First-principles data

r²SCAN predicts that the Ta(In) alloy at 450 K has an intergranular segregation free energy of -0.346 eV, a segregation energy at the most favourable site of -0.279 eV and a solute relaxation volume of 2.818 Å³.